Computed values

When a selenium-site vacancy in Zn3BeSe4 (I-42m) is calculated with DD-RSH-CAM (remark: further charges may be stable), the (+2/0) thermodynamic transition level above the valence band edge is 1.67 eV, the (+2/0) thermodynamic transition level below the conduction band edge is 1.93 eV, the (0/−2) thermodynamic transition level above the valence band edge is 3.16 eV and the (0/−2) thermodynamic transition level below the conduction band edge is 0.43 eV.
When an indium-site vacancy in Cu2InGaO4 (P-3m1) is calculated with hybrid DFT (HSE06), the (−2/−3) thermodynamic transition level above the valence band edge is 1.09 eV and the (−2/−3) thermodynamic transition level below the conduction band edge is 0.78 eV.
When a magnesium substitutional on yttrium in strontium yttrate (Pnma) (multiplicity 4, Wyckoff letter c, fractional position 0.08, 0.25, 0.39) is calculated with hybrid DFT (HSE06), the (+1/−1) thermodynamic transition level above the valence band edge is 0.97 eV and the (+1/−1) thermodynamic transition level below the conduction band edge is 4.37 eV.
We ran hybrid DFT (HSE06) on a sulfur-site vacancy in Cu2In2Te3S (C2) and found that its (0/−1) thermodynamic transition level above the valence band edge is 0.94 eV and its (0/−1) thermodynamic transition level below the conduction band edge is 0.06 eV.
We ran r2SCAN with HSE06 band edges on a zinc substitutional on magnesium in Cs4Mg3H10 (Cmce) (at (0, 0, 0), Wyckoff 4a) and found that its (+2/0) thermodynamic transition level above the valence band edge is 1.81 eV and its (+2/0) thermodynamic transition level below the conduction band edge is 2.46 eV.
We ran r2SCAN with HSE06 band edges on Mg on Cu's site in Cu2InAlS4 (I-42m) and found that its (+1/0) thermodynamic transition level above the valence band edge is 1.73 eV and its (+1/0) thermodynamic transition level below the conduction band edge is 0.03 eV.
We ran r2SCAN+rVV10 with HSE06 band edges on a dysprosium substitutional on copper in BaCuScTe2Se (Cmcm) (remark: further charges may be stable; 4f levels left out) and found that its (+2/+1) thermodynamic transition level above the valence band edge is 0.94 eV, its (+2/+1) thermodynamic transition level below the conduction band edge is 0.07 eV, its (+1/0) thermodynamic transition level above the valence band edge is 1.00 eV and its (+1/0) thermodynamic transition level below the conduction band edge is 0.02 eV.
When a magnesium substitutional on scandium in BiScO4 (Cmmm) is calculated with r2SCAN with HSE06 band edges (remark: further charges may be stable), the (0/−1) thermodynamic transition level above the valence band edge is 0.49 eV and the (0/−1) thermodynamic transition level below the conduction band edge is 1.26 eV.
When a fluorine substitutional on oxygen in ferroelectric orthorhombic hafnium dioxide is calculated with hybrid DFT (HSE06), the (+1/−1) thermodynamic transition level above the valence band edge is 5.52 eV and the (+1/−1) thermodynamic transition level below the conduction band edge is 0.57 eV.
We ran DD-RSH-CAM on the manganese interstitial in diamond (carbon) and found that its (+1/0) thermodynamic transition level above the valence band edge is 2.12 eV, its (+1/0) thermodynamic transition level below the conduction band edge is 3.45 eV, its (0/−1) thermodynamic transition level above the valence band edge is 3.48 eV and its (0/−1) thermodynamic transition level below the conduction band edge is 2.10 eV.
We ran r2SCAN+rVV10 with HSE06 band edges on a niobium substitutional on titanium in Li3TlTiS4 (P-43m) and found that its (+1/0) thermodynamic transition level above the valence band edge is 2.62 eV, its (+1/0) thermodynamic transition level below the conduction band edge is 0.99 eV, its (0/−1) thermodynamic transition level above the valence band edge is 3.24 eV and its (0/−1) thermodynamic transition level below the conduction band edge is 0.36 eV.
We ran r2SCAN with HSE06 band edges on a silicon substitutional on boron in CuBSe2 (Pna21) and found that its (+1/−1) thermodynamic transition level above the valence band edge is 1.41 eV and its (+1/−1) thermodynamic transition level below the conduction band edge is 1.19 eV.
We ran r2SCAN+rVV10 with HSE06 band edges on a thallium-site vacancy in TlAgTe (Pnma) and found that its (0/−1) thermodynamic transition level above the valence band edge is 0.01 eV and its (0/−1) thermodynamic transition level below the conduction band edge is 1.08 eV.
We ran DD-RSH-CAM on a nitrogen substitutional on oxygen in tetragonal Sr2ZnMoO6 (site multiplicity 4, Wyckoff letter e, coordinates 0 0 0.26) and found that its (+3/+2) thermodynamic transition level above the valence band edge is 2.10 eV and its (+3/+2) thermodynamic transition level below the conduction band edge is 2.60 eV.
We ran hybrid DFT (HSE06) on a hafnium substitutional on scandium in scandium(III) selenite (P63/m) and found that its (+1/−1) thermodynamic transition level above the valence band edge is 4.17 eV and its (+1/−1) thermodynamic transition level below the conduction band edge is 1.54 eV.
We ran r2SCAN with HSE06 band edges on Fe vacancy in Ta2FePtSn2 (I-42d) (remark: further charges may be stable) and found that its (+2/+1) thermodynamic transition level above the valence band edge is 1.05 eV, its (+2/+1) thermodynamic transition level below the conduction band edge is 0.36 eV, its (+1/0) thermodynamic transition level above the valence band edge is 1.13 eV, its (+1/0) thermodynamic transition level below the conduction band edge is 0.28 eV, its (0/−1) thermodynamic transition level above the valence band edge is 1.23 eV and its (0/−1) thermodynamic transition level below the conduction band edge is 0.18 eV.
When a germanium-site vacancy in Mg2Ge3O8 (C2/m) (at (0, 0, 0), Wyckoff 2a) is calculated with hybrid DFT (HSE06), the (−3/−4) thermodynamic transition level above the valence band edge is 3.17 eV and the (−3/−4) thermodynamic transition level below the conduction band edge is 2.14 eV.
When N on Te's site in TlBiTe2 (R-3m) is calculated with hybrid DFT (HSE06), the (0/−1) thermodynamic transition level above the valence band edge is 0.00 eV and the (0/−1) thermodynamic transition level below the conduction band edge is 0.67 eV.
When a sulfur-site vacancy in vysotskite (palladium(II) sulfide) is calculated with DD-RSH-CAM (remark: further charges may be stable), the (+2/+1) thermodynamic transition level above the valence band edge is 0.35 eV, the (+2/+1) thermodynamic transition level below the conduction band edge is 0.42 eV, the (+1/0) thermodynamic transition level above the valence band edge is 0.58 eV and the (+1/0) thermodynamic transition level below the conduction band edge is 0.19 eV.
When a selenium substitutional on arsenic in FeSi4As4 (P1) (at (0.16, 0.02, 0.31), Wyckoff 1a) is calculated with r2SCAN with HSE06 band edges, the (+1/0) thermodynamic transition level above the valence band edge is 1.71 eV and the (+1/0) thermodynamic transition level below the conduction band edge is 0.03 eV.
We ran r2SCAN+rVV10 with HSE06 band edges on antisite thorium on the potassium sublattice in K2ThSeS2 (C2/m) (Wyck. 2d, x/a = 0, y/b = 0.5, z/c = 0.5) and found that its (+3/+2) thermodynamic transition level above the valence band edge is 2.43 eV, its (+3/+2) thermodynamic transition level below the conduction band edge is 1.23 eV, its (+2/+1) thermodynamic transition level above the valence band edge is 2.80 eV, its (+2/+1) thermodynamic transition level below the conduction band edge is 0.87 eV, its (+1/0) thermodynamic transition level above the valence band edge is 3.08 eV and its (+1/0) thermodynamic transition level below the conduction band edge is 0.59 eV.
When Hf on Y's site in YF3 (P-3c1) is calculated with r2SCAN with HSE06 band edges (remark: further charges may be stable), the (+1/0) thermodynamic transition level above the valence band edge is 8.13 eV, the (+1/0) thermodynamic transition level below the conduction band edge is 1.89 eV, the (0/−2) thermodynamic transition level above the valence band edge is 8.58 eV, the (0/−2) thermodynamic transition level below the conduction band edge is 1.44 eV, the (−2/−3) thermodynamic transition level above the valence band edge is 8.90 eV and the (−2/−3) thermodynamic transition level below the conduction band edge is 1.12 eV.
We ran hybrid DFT (HSE06) on a sodium substitutional on aluminum in alpha-aluminium oxide (remark: further charges may be stable) and found that its (0/−1) thermodynamic transition level above the valence band edge is 0.76 eV, its (0/−1) thermodynamic transition level below the conduction band edge is 7.34 eV, its (−1/−2) thermodynamic transition level above the valence band edge is 1.60 eV and its (−1/−2) thermodynamic transition level below the conduction band edge is 6.49 eV.
We ran DFT (r2SCAN) on the phosphorus-arsenic pair (P_Si–As_Si) in elemental silicon and found that its (+2/+1) thermodynamic transition level above the valence band edge is 0.17 eV and its (+1/0) thermodynamic transition level above the valence band edge is 0.50 eV.
When interstitial H in wolframite-type ScTaO4 (P2/c) is calculated with DD-RSH-CAM (remark: further charges may be stable), the (+1/−1) thermodynamic transition level above the valence band edge is 5.64 eV and the (+1/−1) thermodynamic transition level below the conduction band edge is 1.43 eV.
We ran r2SCAN with HSE06 band edges on a tin-site vacancy in Be2Sn2As3P (C2) and found that its (+1/0) thermodynamic transition level above the valence band edge is 0.13 eV and its (+1/0) thermodynamic transition level below the conduction band edge is 1.24 eV.
When a chlorine substitutional on oxygen in TaOI2 (C2/m) is calculated with r2SCAN+rVV10 with HSE06 band edges (remark: further charges may be stable), the (+1/0) thermodynamic transition level above the valence band edge is 1.35 eV and the (+1/0) thermodynamic transition level below the conduction band edge is 0.33 eV.
When a calcium-site vacancy in Ca2Al2Hf2O9 (Pbcn) is calculated with r2SCAN with HSE06 band edges, the (−1/−2) thermodynamic transition level above the valence band edge is 1.95 eV and the (−1/−2) thermodynamic transition level below the conduction band edge is 4.90 eV.
When O on As's site in zinc-blende AlAs (F-43m) is calculated with DD-RSH-CAM, the (0/−1) thermodynamic transition level above the valence band edge is 1.64 eV and the (0/−1) thermodynamic transition level below the conduction band edge is 0.61 eV.
We ran r2SCAN+rVV10 with HSE06 band edges on a silver substitutional on cadmium in cadmium(II) sulfide (P63mc) (Wyck. 2b, frac. coords. 1/3 2/3 0.83) (remark: further charges may be stable) and found that its (0/−1) thermodynamic transition level above the valence band edge is 0.96 eV and its (0/−1) thermodynamic transition level below the conduction band edge is 1.21 eV.
We ran hybrid DFT (HSE06) on an yttrium substitutional on calcium in calcium-ferrite-type CaCo2O4 (remark: further charges may be stable) and found that its (+1/0) thermodynamic transition level above the valence band edge is 2.55 eV and its (+1/0) thermodynamic transition level below the conduction band edge is 1.00 eV.
We ran r2SCAN+rVV10 with HSE06 band edges on a thulium substitutional on potassium in K3NbSe4 (Pnma) (crystallographic site 8d, x/a = 0.06, y/b = 0.55, z/c = 0.29) (remark: further charges may be stable; 4f levels left out) and found that its (+2/+1) thermodynamic transition level above the valence band edge is 1.10 eV, its (+2/+1) thermodynamic transition level below the conduction band edge is 1.56 eV, its (+1/0) thermodynamic transition level above the valence band edge is 2.08 eV and its (+1/0) thermodynamic transition level below the conduction band edge is 0.57 eV.